DFT results

Compound  Space group  Case  Theory  Remark  Result  experimental value
Cu2AlBS4  I-4  Si on Al's site, in the growth that favours it most  r2SCAN with HSE06 band edges  -  defect formation energy ΔH_D,q (q = +1, E_F = E_V) -0.27 eV; defect formation energy ΔH_D,q (q = -1, E_F = E_V) 4.26 eV; defect formation energy ΔH_D,q (q = -2, E_F = E_V) 7.46 eV; defect formation energy ΔH_D,q (q = -3, E_F = E_V) 10.66 eV  -
CaMgSi2P4  I-4, No. 82  -  DFT (r2SCAN)  -  largest linear electro-optic coefficient 1.60 pm/V; maximum n³r 40.7 pm/V; maximum electro-optic figure of merit n³r/ε (ε along the field) 2.43 pm/V  -
lead zirconate titanate 50/50  R3, No. 146  -  DFT (r2SCAN)  -  bulk modulus B 110 GPa  PbZr0.5Ti0.5O3 (alloy): bulk modulus = 76 GPa (ceramic, sample possibly porous)
AsSe glass (atomic ratio As:Se = 8:92)  -  -  DFT (r2SCAN)  a learned potential made the glass  total dielectric constant (electronic + ionic) 9.145  -
silver hexafluorogermanate  P21/c, No. 14  -  r2SCAN shifted to the HSE06 gap  -  long-wavelength refractive index 1.53; ε_∞ 2.35; refractive index at a wavelength of 589 nm 1.55; double refraction at long wavelengths 0.004; optical birefringence at 589 nm 0.004; Abbe number 67  -
BaAu2BiSb  P21/m, No. 11  -  r2SCAN+rVV10  -  λ_dip (reflectance) 520 nm; reflectance at the dip minimum 47 %  -
amorphous HfAl2O5  -  Nb on Al's site  hybrid DFT (HSE06)  this method missed its lab check; a learned potential made the glass; only 3 of 6 sites gave a value; often inside a band  std. dev. over sites, vertical level vs. VBM, 0 → -1 0.22 eV  -
C11H9CuIN3O  P-1, No. 2  negative charge carriers (e⁻)  HSE06 with spin–orbit coupling  -  Seebeck coefficient (1e+18 cm⁻³ doping, 300 K) -641 uV/K; Seebeck coefficient (1e+19 cm⁻³ doping, 300 K) -443 uV/K; Seebeck coefficient (1e+20 cm⁻³ doping, 300 K) -248 uV/K  -
Tl6WO12  R-3, No. 148  [11-20], [0001] shear strain component = +4.5%  DFT (r2SCAN)  -  mean nearest-neighbour distance 2.055 Å; smallest first-neighbour distance of oxygen 1.918 Å; largest O–ligand distance in the first coordination shell 2.416 Å  -
MgHg2Zn2Te5  R3m  -  hybrid DFT (HSE06)  -  calculated E_g 1.05 eV  -
LiAg2UCl8  P2/m, No. 10  -  r2SCAN+rVV10  -  separation of the two highest valence bands in the VBM spin channel 0.00 eV  -
SrPrCu2Ge2  P-3m1  -  DFT (r2SCAN)  -  G-modulus 41 GPa; modulus of elasticity in tension 104 GPa  -
V2Fe5SiB2  P4/mbm, No. 127  -  DFT (r2SCAN)  -  EFG V_zz (V) 3.66 ×10²¹ V/m²; EFG asymmetry parameter η at the V site 0.27; absolute value of the nuclear quadrupole coupling constant of vanadium 4.60 MHz; highest NQR transition frequency for V 0.979 MHz; EFG V_zz (Si) 1.93 ×10²¹ V/m²; EFG asymmetry parameter η at the Si site 0.02  -
Sc2CoPt  P4/mmm, No. 123  -  DFT (r2SCAN)  -  n(Sc 3d) per atom summed over filled states 1.9; occupied Sc 3d band center relative to the Fermi level -2.36 eV; n(Co 3d) per atom summed over filled states 7.9; occupied Co 3d band center relative to the Fermi level -2.04 eV; n(Pt 5d) per atom summed over filled states 9.0; occupied Pt 5d band center relative to the Fermi level -3.82 eV  -
YWN3  C2/c  interstitial W, in the growth that favours it most  r2SCAN with HSE06 band edges  further charges may be stable  defect formation energy ΔH_D,q (q = +6, E_F = E_V) -5.36 eV; defect formation energy ΔH_D,q (q = +5, E_F = E_V) -4.47 eV; defect formation energy ΔH_D,q (q = +4, E_F = E_V) -3.68 eV; defect formation energy ΔH_D,q (q = +3, E_F = E_V) -2.59 eV; defect formation energy ΔH_D,q (q = +2, E_F = E_V) -0.78 eV; defect formation energy ΔH_D,q (q = +1, E_F = E_V) 1.09 eV  -
Cr2FeAl  F-43m, No. 216  -  DFT (r2SCAN)  -  electron band mass 1.50 m_e  -